r2SCAN with HSE06 band edges predicts that the Si interstitial in monoclinic HfO2 (remark: further charges may be stable) has a (4+/2+) defect level above the top of the valence band of 3.18 eV, a (4+/2+) defect level below the bottom of the conduction band of 2.51 eV, a (2+/0) defect level above the top of the valence band of 4.55 eV and a (2+/0) defect level below the bottom of the conduction band of 1.14 eV. rev-vdW-DF2 predicts that Sb5Te2 (space group I4/mmm) has a mean density of states in a window of roughly ±0.2 eV centred on E_F of 0.550 states/eV per atom. r2SCAN meta-GGA predicts that Sc2NbCo9 (space group R-3m, #166) has a magnetic moment per atom of 1.01 μB/atom. r2SCAN+U+rVV10 shifted to the HSE06 gap predicts that Fe2InCl8 (space group Cm, #8) has a b-axis refractive index at 589 nm of 1.87, a 589 nm refractive index for polarization 39° off the c-axis of 1.94 and a refractive index at 589 nm in a direction 42° from the a axis of 1.99. Experiment gives Al2O3 (corundum, R-3c) a size of the birefringence of 0.008 (single crystal, visible). Experiment gives Al2O3 (phase not stated) an electronic permittivity of 3.1. Experiment gives Al2O3 (sapphire, R-3c) a refractive index of 1.768 (single crystal, at 587.6 nm). r2SCAN shifted to the HSE06 gap gives Al2O3 (space group Pm) a long-wavelength limit of the optical refractive index n_∞ of 1.60, an electronic contribution to the dielectric constant of 2.57, a refractive index at a wavelength of 589 nm of 1.61, a long-wavelength Δn of 0.018, a birefringence at a wavelength of 589 nm of 0.018 and an Abbe's number of 75. r2SCAN meta-GGA predicts that Sr4NiAu (space group C2/c) has an average QTAIM charge of Sr of 1.04 e, an average QTAIM charge of Ni of -2.37 e and an average QTAIM charge of Au of -1.81 e. r2SCAN meta-GGA gives YbNiSi2 (space group Cmcm, #63) an imaginary part of the interband dielectric function at 0.5 eV of 64, an imaginary part of the interband dielectric function at 0.75 eV of 62, an imaginary part of the interband dielectric function at 1 eV of 27, an imaginary part of the interband dielectric function at 1.25 eV of 17, an imaginary part of the interband dielectric function at 1.5 eV of 13 and an imaginary part of the interband dielectric function at 2 eV of 10. r2SCAN meta-GGA gives BiAlS2 (space group C2/c) a mean Bi on-site force constant of 49 N/m, a mean Al on-site force constant of 139 N/m and a mean S on-site force constant of 138 N/m. r2SCAN meta-GGA predicts that MoCrPt14 (space group P4/mmm) has a 4d-projected electron count per Mo site in the occupied bands of 5.0, a molybdenum 4d band centre (filled states only, Fermi level at zero) of -3.61 eV, a 3d-projected electron count per Cr site in the occupied bands of 4.9, a chromium 3d band centre (filled states only, Fermi level at zero) of -2.12 eV, a 5d-projected electron count per Pt site in the occupied bands of 8.9 and a platinum 5d band centre (filled states only, Fermi level at zero) of -3.55 eV. HSE06 + spin-orbit coupling gives holes in Li2CdGeO4 (space group Pmn21) a peak thermoelectric power factor per relaxation time at 300 K of 26 ×10¹⁰ W/(m K² s), a peak thermoelectric power factor per relaxation time at 600 K of 38 ×10¹⁰ W/(m K² s) and a peak thermoelectric power factor per relaxation time at 900 K of 37 ×10¹⁰ W/(m K² s). r2SCAN meta-GGA gives TiPdPtZn (space group I-4m2, #119) a real dielectric function ε_1(633 nm) of 8.3 and an imaginary permittivity ε″ at 633 nm of 26. HSE06 + spin-orbit coupling predicts that holes in the valence band of MoSeS (space group P-3m1, #164) has a peak thermoelectric power factor per relaxation time at 300 K of 4.0 ×10¹⁰ W/(m K² s), a peak thermoelectric power factor per relaxation time at 600 K of 8.8 ×10¹⁰ W/(m K² s) and a peak thermoelectric power factor per relaxation time at 900 K of 14 ×10¹⁰ W/(m K² s). r2SCAN+U+rVV10 gives VCl3·6H2O (space group P21/c, #14) a band gap pressure coefficient of 6.8 meV/GPa, a computed band gap volume deformation potential of -0.15 eV, a computed rate of change of the minimum vertical gap with the natural logarithm of volume of -0.12 eV, a volume scaling exponent of the magnetic moment of -0.01 and a bulk modulus (K) of 21.2 GPa. GGA-PBEsol gives TiCuZnCd (space group Pmmm, #47) a mean density of states in a window of roughly ±0.2 eV centred on E_F of 0.782 states/eV per atom, a polycrystalline shear modulus in the Voigt-Reuss-Hill approximation of 40.15 GPa, a VRH-averaged elastic modulus E of 107.9 GPa, a ν_H of 0.344, a polycrystalline longitudinal sound velocity of 4.639 km/s and an isotropic aggregate V_S of 2.265 km/s. r2SCAN meta-GGA predicts that Zr13Ru2 (space group P-1, #2) has an electric field gradient V_zz at Ru of -9.99 ×10²¹ V/m², an electric field gradient asymmetry η at the ruthenium nucleus of 0.39, a Ru quadrupolar coupling constant C_Q (absolute value) of 111 MHz and a highest pure quadrupole resonance frequency of ruthenium of 32.4 MHz. HSE06 + spin-orbit coupling gives electrons as charge carriers in CuZn2AlSe4 (space group I-42m, #121) a peak thermoelectric power factor per relaxation time at 300 K of 1.6 ×10¹⁰ W/(m K² s), a peak thermoelectric power factor per relaxation time at 600 K of 4.2 ×10¹⁰ W/(m K² s) and a peak thermoelectric power factor per relaxation time at 900 K of 7.6 ×10¹⁰ W/(m K² s). r2SCAN+rVV10 with HSE06 band edges gives a rock-salt NaI(100)/monoclinic CaTiSiO5(100) junction a valence-band offset (NaI minus CaTiSiO5) of 2.34 eV and a conduction-band offset (NaI minus CaTiSiO5) of 2.07 eV. HSE06 hybrid DFT gives RbCrS2 (space group R3m, #160) (under biaxial strain of -2% in the (10-10) plane) a lowest q = 0 optical phonon frequency ν_opt (minus sign if imaginary) of 90.12 cm⁻¹. r2SCAN meta-GGA gives Heusler Pd2MnAl (space group Fm-3m, #225) a density of 8.41 g/cm3, a ΔE vs. competing phases of 17 meV/atom, a cohesion energy of 4.47 eV/atom and a N(E_F) of 0.41 per eV per atom. r2SCAN meta-GGA predicts that GdInF6 (space group Fm-3m) has a 5d-projected electron count per Gd site in the occupied bands of 0.9, a band center ε_5d − E_VBM of occupied Gd states of -2.04 eV, a 4f-projected electron count per Gd site in the occupied bands of 7.1, a band center ε_4f − E_VBM of occupied Gd states of -0.68 eV, a 5s-projected electron count per In site in the occupied bands of 0.4 and a band center ε_5s − E_VBM of occupied In states of -4.39 eV. r2SCAN meta-GGA predicts that TbBO3 (space group Ama2, #40) has a minimum boron–oxygen bond distance d_min of 1.37 Å and a minimum terbium–oxygen bond distance d_min of 2.26 Å. r2SCAN+rVV10 shifted to the HSE06 gap predicts that Rb2TcCl4F2 (space group C2/m, #12) has a refractive index at 589 nm in a direction 50° from the a axis of 1.69, a 589 nm refractive index for polarization 39° off the c-axis of 1.88 and a 589 nm refractive index along an indicatrix axis inclined at 3° to b of 1.91. r2SCAN meta-GGA gives Ba3Ir(CN)3 (space group P63/m) an electric field gradient V_zz at Ba of 10.2 ×10²¹ V/m², an electric field gradient asymmetry η at the barium nucleus of 0.39, a Ba quadrupolar coupling constant C_Q (absolute value) of 58.1 MHz, a highest pure quadrupole resonance frequency of barium of 29.8 MHz and an electric field gradient asymmetry η at the carbon nucleus of 0.13. r2SCAN meta-GGA predicts that the (001) surface of Ce3Ni2Sn7 (space group Cmmm) (ending in Ce2Sn3 over CeNi2Sn4 and, on the other side, ending in CeNi2Sn4 over Ce2Sn3) has an averaged surface energy E_surf of 0.99 J/m^2 and a mean surface stress (f_xx + f_yy)/2 (tension positive) of 1.4 N/m.